## ZnPd3Li2 [P4/mmm]
r2SCAN results
unit-cell volume: 79.73 Å³
number of formula units Z: 1
volume per atom: 13.29 Å³

## ThCoI5Br [P1]
r2SCAN+U results
unit-cell volume: 336.4 Å³
number of formula units Z: 1
volume per atom: 42.05 Å³